Calculated properties

Ag4AsSe4Cl (space group No. 4) by r²SCAN => D_calc 5.66 g/cm³, decomposition energy (negative if stable) 10 meV/atom, E_coh 2.80 eV per atom
SnFrBr3 (space group No. 221), point defect Al_Sn, 25% Al by r²SCAN => lattice parameter along the a axis 5.735 Å, average nearest-neighbor distance at the 6-coordinate dopant site 2.668 Å, relative change in volume per atom -6.019 %
Ti6NbIr5 (space group Immm) by r²SCAN => mean imaginary part of the interband dielectric function from 800 to 2500 nm 42
AlSe2 (space group No. 194) by OFR2 (remark: doubtful: it includes the strain energy of another functional's geometry) => formation energy per atom -0.47 eV per atom
In3Rh2NiMg3 (space group No. 189) by r²SCAN => In 5p electron count per atom (filled states) 2.6, normalized first moment of the occupied In 5p projected density of states about EF -3.29 eV
Cu4Ca2Si3P (space group No. 99) by r²SCAN => small-sphere absorption in water over the 400–700 nm range 15 μm²/μm³, small-sphere absorption in water over the 700–1350 nm range 11 μm²/μm³
CuPt-ordered AlGaAs2 (space group No. 160) by strained cells' levels (r2SCAN, without spin-orbit coupling) => hole deformation potential 3.0 eV
Ni3Ba2 (space group No. 164) by r2SCAN+rVV10 (remark: the magnetic order is undecided) => maximum local magnetic moment 0.34 Bohr magnetons, net magnetization 0.04 T, abs(P(EF)) 40 %, min(E_non-FM) − EFM 0.0 meV per magnetic atom
Ni7Fe2 (space group No. 189) by EAM (force field) => volume per atom 10.9 Å3/atom
Sn2Pb2S3Te (space group No. 2), (100) slab, 20.7 Å film by optPBE-vdW (remark: doubtful: the cells may differ in a second way, such as a distortion that only some of them made, so their differences needn't come from the stated change) => calculated energy band gap 0.20 eV
NbYSi (space group No. 139) by r²SCAN => incompressibility 106 GPa
In2Zn2Rh3 (space group No. 12) by r²SCAN => magnitude of the In quadrupole coupling constant 198 MHz, maximum indium nuclear quadrupole resonance (NQR) frequency 32.8 MHz